- RuCoPtNi in P4mm: WC (remark: doubtful) net spin moment 0.29 μB per atom
- W₃Co₂Si in No. 227: DFT-r2SCAN (remark: the magnetic order is undecided) net spin moment 0.51 μB per atom
- Ca₂Ge₂Si in No. 141: DFT-r2SCAN net spin moment 0.00 μB per atom
- GaGeS in R-3m: HSE06+D3 net spin moment 0.00 μB per atom
- CsRbTlCl3 in I4/mmm: DFT-r2SCAN net spin moment 0.00 μB per atom
- CeFeGe₃ in No. 107: DFT-r2SCAN net spin moment 0.02 μB per atom
- BeB₂N₂ in No. 166: DFT-r2SCAN net spin moment 0.00 μB per atom
- VCO₃ in No. 167: r²SCAN+U net spin moment 0.60 μB per atom